DFT results

Task: estimate the PBEsol, harmonic result for CaZnNF (R-3m, rhombohedral) (element: Zn).
Answer: ratio of the lowest phonon gap's upper edge to its lower (1 if there is no gap) by PBEsol 1, zero-point energy by PBEsol 50.3 meV per atom, vibrational entropy at 298 K by PBEsol 93.2 J/(mol K), harmonic heat capacity at 298 K by PBEsol 85.2 J/(mol K), mean frequency of Zn's vibrations by PBEsol 168 cm⁻¹ and root-mean-square displacement of Zn along one axis at 298 K by PBEsol 0.084 Å

Task: estimate the PET-OMAD, quasi-harmonic to first order, at constant pressure (on a structure that the potential relaxed and DFT didn't) result for half-Heusler ZrIrAs (F-43m).
Answer: heat capacity at constant pressure at 300 K by a learned potential 71.7 J/(mol K)

Task: estimate the PET-MAD, harmonic, on a structure that the potential relaxed and DFT didn't result for RbPdAuCl₄ (P2₁/c, monoclinic).
Answer: ratio of the lowest phonon gap's upper edge to its lower (1 if there is no gap) by a learned potential 1.11, zero-point energy by a learned potential 26.8 meV per atom and vibrational entropy at 298 K by a learned potential 295.4 J/(mol K)

Task: estimate the r2SCAN+U, harmonic, at constant volume result for Pt₂CrO₆ (Pmn2₁, orthorhombic).
Answer: harmonic heat capacity at 298 K by r2SCAN+U 158.4 J/(mol K)

Task: estimate the DFT-PBEsol result for Pb₂SnS₃ (P-3m1, trigonal).
Answer: entropy at 298.15 K 263.64 J/(mol K)

Q: What does PBEsol, quasi-harmonic to first order, at constant pressure, with the electrons' part, if any give for Y₄PdIn₁₂ (Im-3m, cubic)?
A: The heat capacity at constant pressure at 300 K by PBEsol is 428 J/(mol K).

Q: What does a learned potential, harmonic, on a structure that the potential relaxed and DFT didn't give for KBa3Ge4 (Pmm2)?
A: The ratio of the lowest phonon gap's upper edge to its lower (1 if there is no gap) by a learned potential is 1.16, the zero-point energy by a learned potential is 19.9 meV per atom and the vibrational entropy at 298 K by a learned potential is 350.4 J/(mol K).

Task: estimate the DFT-PBEsol result for zinc blende BeSe (F-43m, cubic) (P = 8 GPa).
Answer: mean linear thermal expansion coefficient at 300 K 4.251 10⁻⁶/K, mean Grüneisen parameter at 300 K 0.699, heat capacity at constant pressure at 300 K 37.54 J/(mol K) and entropy at 298.15 K 40.78 J/(mol K)

Q: What does PET-MAD, harmonic, at constant volume, on a structure that the potential relaxed and DFT didn't give for Rh₄SnB₂ (I4/mcm, tetragonal) (element: Sn)?
A: The harmonic heat capacity at 298 K by a learned potential is 149.1 J/(mol K).

Task: estimate the PET-MAD corrected by r2SCAN, by thermodynamic integration result for Sc2Nb3Si4 (Pnma).
Answer: melting point 2450 K, heat of fusion by a potential corrected by DFT 465.3 kJ/mol and change of volume on melting by a potential corrected by DFT 7.8 %

Q: What does PET-OMat, quasi-harmonic to first order, at constant pressure (on a structure that the potential relaxed and DFT didn't) give for Mn₅O₈(OH)₂ (Cm, monoclinic)?
A: The heat capacity at constant pressure at 300 K by a learned potential is 284 J/(mol K).

Q: What does a learned potential, quasi-harmonic to first order, at constant pressure, on a structure that the potential relaxed and DFT didn't give for Ce3Te4 (I-43d)?
A: The heat capacity at constant pressure at 300 K by a learned potential is 175.0 J/(mol K).

Q: What does a learned potential, harmonic, at constant volume, on a structure that the potential relaxed and DFT didn't give for K2BaGe2Te2O12 (P-3)?
A: The harmonic heat capacity at 298 K by a learned potential is 346 J/(mol K).

Task: estimate the PBEsol, quasi-harmonic to first order, at constant pressure result for Ba₂B₇O₈N₃ (C2, monoclinic).
Answer: heat capacity at constant pressure at 300 K by PBEsol 280 J/(mol K)

Task: estimate the PET-OMAD-S (machine-learned potential) result for B2 CsI.
Answer: mean linear thermal expansion coefficient at 300 K 44.09 10⁻⁶/K, mean Grüneisen parameter at 300 K 1.774, heat capacity at constant pressure at 300 K 53.14 J/(mol K) and entropy at 298.15 K 123.18 J/(mol K)
In the lab, it shows a linear thermal expansion coefficient of 50 10⁻⁶/K (cubic, single crystal), a Grüneisen parameter of 1.94, a heat capacity of 52.8 J/(mol K) (CsCl type) and a standard entropy of 123.1 J/(mol K) (B2, 298.15 K).

Task: estimate the PET-OMAD-S (machine-learned potential) result for ordered Zr₀.₅Ti₀.₅N (R-3m, rhombohedral).
Answer: lowest optical phonon at the zone centre (negative if imaginary) 186.9 cm⁻¹, mean linear thermal expansion coefficient at 300 K 7.686 10⁻⁶/K, thermal expansion coefficient across the c axis at 300 K 8.093 10⁻⁶/K, thermal expansion coefficient along the c axis at 300 K 6.873 10⁻⁶/K, mean Grüneisen parameter at 300 K 1.837 and heat capacity at constant pressure at 300 K 39.12 J/(mol K)

Task: estimate the PBEsol, harmonic result for Be2BPN4 (I-4).
Answer: ratio of the lowest phonon gap's upper edge to its lower (1 if there is no gap) by PBEsol 1, zero-point energy by PBEsol 129.1 meV per atom and vibrational entropy at 298 K by PBEsol 45.6 J/(mol K)

Q: What does DFT-PBEsol give for AlBP₂ (P-4m2, tetragonal)?
A: The mean linear thermal expansion coefficient at 300 K is 3.400 10⁻⁶/K, the mean Grüneisen parameter at 300 K is 0.597, the heat capacity at constant pressure at 300 K is 74.40 J/(mol K) and the entropy at 298.15 K is 65.08 J/(mol K).

Task: estimate the DFT-PBEsol result for Li₃Ga₂ (R-3m, rhombohedral).
Answer: entropy at 298.15 K 134.85 J/(mol K)

Q: What does DFT-PBEsol give for ordered Cd₀.₅Zn₀.₅Te (R3m, rhombohedral)?
A: The lowest optical phonon at the zone centre (negative if imaginary) is 33.72 cm⁻¹, the mean linear thermal expansion coefficient at 300 K is 7.497 10⁻⁶/K, the mean Grüneisen parameter at 300 K is 0.774, the heat capacity at constant pressure at 300 K is 48.70 J/(mol K) and the entropy at 298.15 K is 88.44 J/(mol K).

Task: estimate the DFT-PBEsol result for ε-FeSi (P2₁3, cubic) (P = 8 GPa).
Answer: lowest optical phonon at the zone centre (negative if imaginary) 220.2 cm⁻¹, mean linear thermal expansion coefficient at 300 K 5.959 10⁻⁶/K, mean Grüneisen parameter at 300 K 1.539, heat capacity at constant pressure at 300 K 40.68 J/(mol K) and entropy at 298.15 K 34.82 J/(mol K)
In the lab, FeSi (P213) at ambient pressure shows a linear thermal expansion coefficient of 13 10⁻⁶/K (298 K), a heat capacity of 11.4 cal/(mol K) (298 K) and a standard entropy of 11 cal/(mol K) (298 K).

Q: What does PET-OMAD-S (machine-learned potential) give for MgPt (P-6m2, hexagonal)?
A: The entropy at 298.15 K is 73.36 J/(mol K).

Q: What does a learned potential, harmonic, on a structure that the potential relaxed and DFT didn't give for BiB₃S₆ (Cc, monoclinic)?
A: The ratio of the lowest phonon gap's upper edge to its lower (1 if there is no gap) by a learned potential is 1.52, the zero-point energy by a learned potential is 67.8 meV per atom and the vibrational entropy at 298 K by a learned potential is 261 J/(mol K).

Q: What does PET-OMAD, quasi-harmonic to first order, at constant pressure (on a structure that the potential relaxed and DFT didn't) give for Mg2Pt2In (P4/mbm)?
A: The heat capacity at constant pressure at 300 K by a learned potential is 119.5 J/(mol K).